Calculations on AsSeO (I4/mmm) with HSE yield a unit cell volume (Z = 4) of 194.9 Å³.

Calculations on In₂MnSnTe₄ (I4̄2m) with PET-OMat-S (machine-learned potential) yield a cell volume V of 521.0 Å³, a number of formula units Z of 2 and a volume per atom of 32.56 Å³.

Calculations on inverse Heusler Mn₂CoGe (F4̄3m) with GGA-PBEsol (remark: doubtful) yield a conventional cell volume (Z = 4) of 180.2 Å³.

With vdW-DF3-opt2, we obtain for KCu3S2 (C2/m) a cell volume (24 atoms) of 421.9 Å³.

With r²SCAN, we obtain for FePt₁₅Sc₁₆O₅₆ (R3̄m) a cell volume V (hexagonal axes) of 2859 Å³, a number of formula units Z of 3 and a volume per atom of 10.83 Å³.

Calculations on Ti4Ru (I4/m) with vdW-DF-cx yield a volume of the unit cell of 157.1 Å³ and a number of atoms in the cell of 10.

With r²SCAN, we obtain for In(SO₄)(OH) (Cc) a cell volume V (Z = 4) of 392.0 Å³.

With GGA-PBE, we obtain for Fe₂BP₃O₁₂ (P6₃/m) a cell volume (36 atoms) of 434.2 Å³.

Calculations on CaBiO₂Br (Cmcm) with r²SCAN yield a volume of the unit cell of 397.0 Å³, a number of formula units Z of 4 and a volume per atom of 19.85 Å³.

Calculations on Sn2O3 (R-3) with rev-vdW-DF2 yield a volume of the unit cell (hexagonal axes) of 520.8 Å³, a number of atoms in the cell of 30 and a volume per atom of 17.36 Å³.

Calculations on PNbO₄ (Cmcm) with SevenNet-0 (machine-learned potential) yield a conventional cell volume of 277.7 Å³ and a number of formula units Z of 4.

With optB86b-vdW, we obtain for chalcopyrite silver gallium selenide (I4̄2d) a volume of the conventional unit cell (16 atoms) of 401.1 Å³ and a volume per atom of 25.07 Å³.